crystal, space group, method, result
MgSc₂MoO₆ (magnesium scandium molybdenum oxide), "P1, No. 1", r2SCAN+U, E above hull 53 meV/atom; ρ 4.49 g/cm^3
Ca4AgZn, P4/mmm, DFT-r2SCAN, E above hull 20 meV/atom; E_coh 2.30 eV atom⁻¹; ρ 3.03 g/cm^3
KGaGeS₄, "P2₁, No. 4", r2SCAN+rVV10, E above hull 0.0 meV/atom; E_coh 3.81 eV atom⁻¹; ρ 2.85 g/cm^3
C₉H₄OF₄, "P1, No. 1", r2SCAN+rVV10, E above hull 479 meV/atom; E_coh 5.11 eV atom⁻¹; ρ 1.83 g/cm^3